Simulation summary

- CsFeCr2O8 (space group P-3): r²SCAN+U mean Cs Bader volume 34.4 Å³, mean Fe Bader volume 7.4 Å³, mean Cr Bader volume 7.4 Å³, mean O Bader volume 16.8 Å³
- tetragonal Ti-Mo-Zn compound TiMoZn2 (space group P4/mmm, #123): r2SCAN meta-GGA mean Ti Bader volume 10.3 Å³, mean Mo Bader volume 18.4 Å³, mean Zn Bader volume 14.9 Å³